First-principles data

Calculations on Bi$_2$CaCu$_2$O$_8$Sr$_2$ in Ccc2 with r2SCAN+rVV10 yield a NN Cu–O separation of 1.90 Å, a NN Bi–O separation of 2.01 Å, a NN Ca–O separation of 2.45 Å and a NN Sr–O separation of 2.55 Å.
Calculations on GeSiTi in Cmcm with r2SCAN meta-GGA yield a density of electronic states at ε$_F$ of 0.23 per eV per atom.